Simulation summary

At the r2SCAN+rVV10 level, cubic FeRh (110)/tetragonal XeF2 (101) shows a d_min (film–substrate) of 1.76 angstrom and an interface dipole potential of -2.63 eV. According to r2SCAN+rVV10, monoclinic Bi2Ti4O11 (100)/cubic Si (100), fit 2 has a d_min (film–substrate) of 1.67 angstrom and an interface dipole potential of -1.05 eV. According to r2SCAN+rVV10, hexagonal Ti3AlC2 (0001)/orthorhombic GeSe (100) has a d_min (film–substrate) of 2.45 angstrom and an interface dipole potential of 1.18 eV. At the r2SCAN+rVV10 level, cubic TmMg (100)/tetragonal SrHCl (001) shows a d_min (film–substrate) of 2.76 angstrom and an interface dipole potential of 0.59 eV. At the r2SCAN+rVV10 level, cubic Bi2Ru2O7 (100)/cubic LuRh2 (100) shows a d_min (film–substrate) of 2.06 angstrom. At the r2SCAN+rVV10 level, tetragonal V5Si3 (110)/tetragonal TbVO4 (100) shows a d_min (film–substrate) of 1.90 angstrom and an interface dipole potential of -0.39 eV. At the r2SCAN+rVV10 level, tetragonal MoSi2 (001)/cubic Ag2O (110) shows a d_min (film–substrate) of 1.62 angstrom and an interface dipole potential of 0.13 eV. According to r2SCAN+rVV10, P-31c Ti3O(10-10) on F-43m ZnS(110) has a d_min (film–substrate) of 2.28 angstrom and an interface dipole potential of -1.46 eV. According to r2SCAN+rVV10, hexagonal Ru (10-11)/tetragonal ZrSiO4 (110) has a d_min (film–substrate) of 2.04 angstrom and an interface dipole potential of 0.09 eV. According to r2SCAN+rVV10, Pmmn Cu3Sn(001) on P-3m1 SrZn2P2(10-11) has a d_min (film–substrate) of 2.49 angstrom and an interface dipole potential of 0.86 eV. According to r2SCAN+rVV10, tetragonal MnIr (110)/tetragonal Sm2O2Te (102) has a d_min (film–substrate) of 1.99 angstrom and an interface dipole potential of 1.94 eV. According to r2SCAN+rVV10, hexagonal NbN (10-10)/cubic IrP3 (100) has a d_min (film–substrate) of 1.70 angstrom and an interface dipole potential of 0.691 eV. According to r2SCAN+rVV10, tetragonal TaO2 (100)/orthorhombic Si2N2O (010), fit 4 has a d_min (film–substrate) of 1.62 angstrom and an interface dipole potential of -0.417 eV. At the r2SCAN+rVV10 level, trigonal ThCu2P2 (10-11)/cubic Si (100), fit 3 shows a d_min (film–substrate) of 2.30 angstrom and an interface dipole potential of -1.02 eV. At the r2SCAN+rVV10 level, hexagonal YSi2 (10-11)/rhombohedral Bi2Te3 (0001) shows a d_min (film–substrate) of 3.07 angstrom. At the r2SCAN+rVV10 level, cubic LaCd (110)/orthorhombic CaZrO3 (010), fit 2 shows a d_min (film–substrate) of 2.36 angstrom and an interface dipole potential of 0.945 eV. According to r2SCAN+rVV10, monoclinic Ni3Sn4 (100)/cubic Cu (100) has a d_min (film–substrate) of 2.39 angstrom. According to r2SCAN+rVV10, cubic Nb (111)/trigonal La2O2Se (0001) has a d_min (film–substrate) of 2.05 angstrom and an interface dipole potential of 1.51 eV. At the r2SCAN+rVV10 level, Fd-3m LaMg2(100) on Pa-3 RuSe2(100) shows a d_min (film–substrate) of 2.58 angstrom and an interface dipole potential of -1.60 eV. At the r2SCAN+rVV10 level, I-42d SiO2(110) on Pnma LaBO3(101) shows a d_min (film–substrate) of 1.68 angstrom. At the r2SCAN+rVV10 level, cubic TaC (100)/cubic BeSe (100) shows a d_min (film–substrate) of 1.74 angstrom and an interface dipole potential of -0.903 eV. At the r2SCAN+rVV10 level, R-3m B(10-11) on P3121 AlPO4(0001) shows a d_min (film–substrate) of 1.48 angstrom. According to r2SCAN+rVV10, tetragonal In (001)/orthorhombic AlGaN2 (100) [wurtzite (11-20)], fit 2 has a d_min (film–substrate) of 2.22 angstrom and an interface dipole potential of -0.257 eV. At the r2SCAN+rVV10 level, cubic MgCu2 (100)/tetragonal ZrO2 (100), fit 3 shows a d_min (film–substrate) of 1.94 angstrom and an interface dipole potential of 1.00 eV.